Computed values

| formula | symmetry | theory | result |
|---|---|---|---|
| Cd4SSe2Te | Pm, #6 | PET-OMat-S+D3(BJ) (machine-learned potential) | unit cell volume 233.4 Å³; number of formula units Z 1; volume per atom 29.17 Å³ |
| Ca2Cu2I | P6_3/mmc, #194 | r2SCAN | unit cell volume (10 atoms) 258.1 Å³ |